Simulation summary

Compound; Space group; Theory; Result
cadmium tin sulfide CdSnS2; R-3m, no. 166; PET-OMat-S (machine-learned potential); "unit cell volume (hexagonal axes) 275.9 Å³; number of atoms in the cell 12"
Sb2Te2S; R3m, no. 160; PBE+D3(BJ); "unit cell volume (hexagonal axes, 15 atoms) 426.5 Å³; volume per atom 28.43 Å³"
zirconium tantalum zinc carbide Zr7Ta8ZnC16; P-1, no. 2; r²SCAN; unit cell volume (32 atoms) 381.1 Å³
magnesium manganese vanadium telluride MgMnVTe3; P-6m2, no. 187; r2SCAN+rVV10; "unit cell volume 291.8 Å³; number of atoms in the cell 12; volume per atom 24.32 Å³"